{"compound": "C1 Ti1", "space_group": "P6₃/mmc, no. 194", "method": "GGA-PBE", "unit cell volume [Å³]": 48.54, "number of formula units Z": 2}
{"compound": "Nb2ReAu2", "space_group": "I4/mmm", "method": "r²SCAN", "conventional cell volume [Å³]": 168.8, "number of formula units Z": 2, "volume per atom [Å³]": 16.88}